First-principles data

1. Cr3Ca3N5 (#2): r2SCAN constant-volume heat capacity at 50 K 30 J/(mol K), constant-volume heat capacity at 100 K 91 J/(mol K), constant-volume heat capacity at 200 K 177 J/(mol K), constant-volume heat capacity at 298 K 219 J/(mol K), constant-volume heat capacity at 600 K 257 J/(mol K), constant-volume heat capacity at 1000 K 268 J/(mol K)
2. ordered Ba0.5Sr0.5As (#189): r²SCAN+rVV10 constant-volume heat capacity at 50 K 23.6 J/(mol K), constant-volume heat capacity at 100 K 39.6 J/(mol K), constant-volume heat capacity at 200 K 46.8 J/(mol K), constant-volume heat capacity at 298 K 48.4 J/(mol K), constant-volume heat capacity at 600 K 49.6 J/(mol K), constant-volume heat capacity at 1000 K 49.8 J/(mol K)
3. SrLu2O4 (Cmcm): r2SCAN constant-volume heat capacity at 50 K 29.4 J/(mol K), constant-volume heat capacity at 100 K 69.3 J/(mol K), constant-volume heat capacity at 200 K 121.8 J/(mol K), constant-volume heat capacity at 298 K 145.6 J/(mol K), constant-volume heat capacity at 600 K 166.6 J/(mol K), constant-volume heat capacity at 1000 K 171.5 J/(mol K)
4. TiCr2AlC2 (chromium titanium aluminum carbide) (#194): r2SCAN constant-volume heat capacity at 50 K 6.0 J/(mol K), constant-volume heat capacity at 100 K 36.0 J/(mol K), constant-volume heat capacity at 200 K 84.6 J/(mol K), constant-volume heat capacity at 298 K 110.4 J/(mol K), constant-volume heat capacity at 600 K 137.4 J/(mol K), constant-volume heat capacity at 1000 K 145.2 J/(mol K)